Computed values

DFT (r2SCAN) predicts that AgPtIrO6 (P-31c) has a 298 K rms displacement ⟨u_c²⟩^(1/2) of oxygen atoms of 0.104 Å and a root-mean-square displacement of oxygen perpendicular to the c axis at 298 K of 0.087 Å.
r²SCAN+rVV10 gives Na$_4$LiCe$_3$Se$_8$ (R-3m) a 298 K rms displacement ⟨u_c²⟩^(1/2) of selenium atoms of 0.113 Å and a root-mean-square displacement of selenium perpendicular to the c axis at 298 K of 0.115 Å.
r²SCAN+rVV10 gives Sb$_8$Se$_3$S$_9$ (P-1) an rms displacement u$_{rms}$ of Sb along [100] at T = 298 K of 0.119 Å, a r.m.s. amplitude of vibration of antimony parallel to the b axis at 298 K of 0.144 Å, a 298 K rms displacement ⟨u_c²⟩^(1/2) of antimony atoms of 0.124 Å, an rms displacement u$_{rms}$ of Se along [100] at T = 298 K of 0.112 Å, a r.m.s. amplitude of vibration of selenium parallel to the b axis at 298 K of 0.115 Å and a 298 K rms displacement ⟨u_c²⟩^(1/2) of selenium atoms of 0.115 Å.
DFT (r2SCAN) predicts that K$_2$P$_2$O$_5$F$_2$ (C2/c) has an rms displacement u$_{rms}$ of K along [100] at T = 298 K of 0.157 Å, a r.m.s. amplitude of vibration of potassium parallel to the b axis at 298 K of 0.185 Å, a 298 K rms displacement ⟨u_c²⟩^(1/2) of potassium atoms of 0.138 Å, an rms displacement u$_{rms}$ of P along [100] at T = 298 K of 0.134 Å, a r.m.s. amplitude of vibration of phosphorus parallel to the b axis at 298 K of 0.158 Å and a 298 K rms displacement ⟨u_c²⟩^(1/2) of phosphorus atoms of 0.129 Å.
r²SCAN+U gives NiRhAsO$_6$ (P-31c) a 298 K rms displacement ⟨u_c²⟩^(1/2) of oxygen atoms of 0.073 Å and a root-mean-square displacement of oxygen perpendicular to the c axis at 298 K of 0.068 Å.
DFT (r2SCAN) predicts that AgCuF$_3$ (P-1) has an rms displacement u$_{rms}$ of Ag along [100] at T = 298 K of 0.146 Å, a r.m.s. amplitude of vibration of silver parallel to the b axis at 298 K of 0.141 Å, a 298 K rms displacement ⟨u_c²⟩^(1/2) of silver atoms of 0.142 Å, an rms displacement u$_{rms}$ of Cu along [100] at T = 298 K of 0.099 Å, a r.m.s. amplitude of vibration of copper parallel to the b axis at 298 K of 0.100 Å and a 298 K rms displacement ⟨u_c²⟩^(1/2) of copper atoms of 0.107 Å.
r²SCAN+rVV10 gives Ba$_2$CuO$_2$Br (R-3m) a 298 K rms displacement ⟨u_c²⟩^(1/2) of bromine atoms of 0.116 Å and a root-mean-square displacement of bromine perpendicular to the c axis at 298 K of 0.138 Å.
r²SCAN+rVV10 predicts that Ba$_2$Zr$_3$S$_8$ (C2/m) has an rms displacement u$_{rms}$ of Ba along [100] at T = 298 K of 0.110 Å, a r.m.s. amplitude of vibration of barium parallel to the b axis at 298 K of 0.126 Å, a 298 K rms displacement ⟨u_c²⟩^(1/2) of barium atoms of 0.123 Å, an rms displacement u$_{rms}$ of Zr along [100] at T = 298 K of 0.115 Å, a r.m.s. amplitude of vibration of zirconium parallel to the b axis at 298 K of 0.108 Å and a 298 K rms displacement ⟨u_c²⟩^(1/2) of zirconium atoms of 0.106 Å.